First-principles data

[r2SCAN] barium nickel arsenide (BaNi₉As₅) [#194], Y at infinite dilution (remark: it replaces Ba; with a chemical potential of -3.53 eV for the replaced atom): heat of solution with respect to the pure elemental solute = -2.43 eV
[r2SCAN] TiGeSi [C2/c], dilute Nb solute (remark: it replaces Ti; with a chemical potential of -1.54 eV for the replaced atom): heat of solution with respect to the pure elemental solute = -1.52 eV
[r2SCAN] L21 Cu₂MnAl, Sn at infinite dilution (remark: it replaces Al; with a chemical potential of -0.54 eV for the replaced atom): heat of solution with respect to the pure elemental solute = 0.43 eV
[r2SCAN] V2AlC MAX phase [P63/mmc], dilute W solute (remark: it replaces V; with a chemical potential of -0.86 eV for the replaced atom): heat of solution with respect to the pure elemental solute = 0.06 eV
[r2SCAN] Yb-Pb compound Yb₅Pb₃ [#193], Sn at infinite dilution (remark: it replaces Pb; with a chemical potential of -0.84 eV for the replaced atom): heat of solution with respect to the pure elemental solute = -1.07 eV
[r2SCAN] MnB [Cmcm], dilute S solute (remark: it replaces B; with a chemical potential of -0.92 eV for the replaced atom): heat of solution with respect to the pure elemental solute = 1.57 eV
[r2SCAN] Ti₂CN [#123], Cu at infinite dilution (remark: it replaces C; with a chemical potential of -0.99 eV for the replaced atom): heat of solution with respect to the pure elemental solute = 2.97 eV
[r2SCAN] Ba₂Mn₃Sb₂O₂ [#139], Mg at infinite dilution (remark: it replaces Mn; with a chemical potential of -0.07 eV for the replaced atom): heat of solution with respect to the pure elemental solute = -1.52 eV
[r2SCAN] ordered Hf₀.₂₅Ti₀.₇₅N [#221], Si at infinite dilution (remark: it replaces Hf; with a chemical potential of -2.08 eV for the replaced atom): heat of solution with respect to the pure elemental solute = 1.61 eV
[r2SCAN] SrPdSn3 [I4mm], dilute Mn solute (remark: it replaces Pd; with a chemical potential of -1.14 eV for the replaced atom): heat of solution with respect to the pure elemental solute = 0.43 eV
[r2SCAN] La-Ru-In compound La₉Ru₄In₅ [#139], Sn at infinite dilution (remark: it replaces In; with a chemical potential of -0.9 eV for the replaced atom): heat of solution with respect to the pure elemental solute = -1.43 eV
[r2SCAN] MnCu7 [Fm-3m], dilute Al solute (remark: it replaces Mn; with a chemical potential of -0.18 eV for the replaced atom): heat of solution with respect to the pure elemental solute = -1.02 eV